First-principles data

Compound & Symmetry & Theory & Result & experimental value \\
\hline
ZrTaGa & Ima2, orthorhombic & DFT (r2SCAN) & energy above hull 88 meV/atom; cohesive energy 5.89 eV/atom; states at Fermi level 0.41 per eV per atom; unenhanced Sommerfeld coefficient 2.91 mJ/(mol K²); density 10.3 g/cm³; formation energy with spin-orbit coupling -0.399 eV/atom & - \\
CaLaRh$_{2}$N$_{2}$ & P$\bar{4}$m2, tetragonal & DFT (r2SCAN) & energy above hull 0.0 meV/atom; cohesive energy 5.29 eV/atom; states at Fermi level 0.34 per eV per atom; unenhanced Sommerfeld coefficient 4.80 mJ/(mol K²); density 6.67 g/cm³ & - \\
Ba$_{3}$Zn$_{2}$P$_{4}$ & C2/m, monoclinic & r2SCAN+rVV10 & energy above hull 8 meV/atom; cohesive energy 3.72 eV/atom; states at Fermi level 0.06 per eV per atom; unenhanced Sommerfeld coefficient 1.26 mJ/(mol K²); density 4.82 g/cm³ & - \\
La$_{3}$RhAl$_{3}$Ge$_{2}$ & P$\bar{6}$2m, hexagonal & DFT (r2SCAN) & energy above hull 55 meV/atom; cohesive energy 4.82 eV/atom; states at Fermi level 0.30 per eV per atom; unenhanced Sommerfeld coefficient 6.39 mJ/(mol K²); density 6.10 g/cm³ & - \\
Sr$_{2}$RhAg$_{3}$Sn$_{4}$ & P$\bar{4}$m2, tetragonal & DFT (r2SCAN) & energy above hull 75 meV/atom; cohesive energy 3.47 eV/atom; states at Fermi level 0.48 per eV per atom; unenhanced Sommerfeld coefficient 11.3 mJ/(mol K²); density 7.23 g/cm³; formation energy with spin-orbit coupling -0.405 eV/atom & - \\
Zr$_{2}$Mn$_{3}$Fe & C2, monoclinic & DFT (r2SCAN) & energy above hull 74 meV/atom; cohesive energy 4.39 eV/atom; states at Fermi level 0.98 per eV per atom; unenhanced Sommerfeld coefficient 13.80 mJ/(mol K²); density 7.02 g/cm³ & - \\
Ca2Ni5Si4 & Fmmm & DFT (r2SCAN) & energy above hull 63 meV/atom; cohesive energy 4.76 eV/atom; states at Fermi level 0.61 per eV per atom; unenhanced Sommerfeld coefficient 15.8 mJ/(mol K²); density 4.91 g/cm³ & - \\
RuIrB$_{2}$ & P$\bar{6}$m2, hexagonal & DFT (r2SCAN) & energy above hull 21 meV/atom; cohesive energy 6.75 eV/atom; states at Fermi level 0.30 per eV per atom; unenhanced Sommerfeld coefficient 2.88 mJ/(mol K²); density 12.62 g/cm³; formation energy with spin-orbit coupling -0.292 eV/atom & - \\
La$_{2}$Rh$_{3}$Ga$_{5}$ & Ibam, orthorhombic & DFT (r2SCAN) & energy above hull 0.0 meV/atom; cohesive energy 4.70 eV/atom; states at Fermi level 0.46 per eV per atom; unenhanced Sommerfeld coefficient 10.8 mJ/(mol K²); density 8.21 g/cm³ & - \\
Rh & Cmcm, orthorhombic & DFT (r2SCAN) & energy above hull 107 meV/atom; cohesive energy 5.33 eV/atom; states at Fermi level 1.47 per eV per atom; unenhanced Sommerfeld coefficient 3.46 mJ/(mol K²); density 12.29 g/cm³ & Rh (Fm-3m): cohesive energy = 5.752 eV per atom (sublimation energy), Sommerfeld coefficient = 4.9 mJ/(mol K²) (from 1.2 to 2.0 K data), density = 12.41 g/cm³ (wrought metal) \\
Ag$_{2}$CdBr$_{5}$ & Cmcm, orthorhombic & r2SCAN+rVV10 & energy above hull 68 meV/atom; cohesive energy 2.44 eV/atom; states at Fermi level 0.32 per eV per atom; unenhanced Sommerfeld coefficient 5.92 mJ/(mol K²); density 5.09 g/cm³ & - \\
La$_{6}$RhAl$_{2}$ & P$\bar{6}$2m, hexagonal & DFT (r2SCAN) & energy above hull 60 meV/atom; cohesive energy 4.39 eV/atom; states at Fermi level 1.19 per eV per atom; unenhanced Sommerfeld coefficient 25.29 mJ/(mol K²); density 6.06 g/cm³ & - \\